Calculated properties

With LDA, we obtain for NiAs-type NiTe (P63/mmc) a unit cell volume of 68.32 Å³ and a number of atoms in the cell of 4.

Calculations on RbZn2GaAs3 (P42/mmc) with r²SCAN+rVV10 yield a unit cell volume of 337.3 Å³ and a number of atoms in the cell of 14.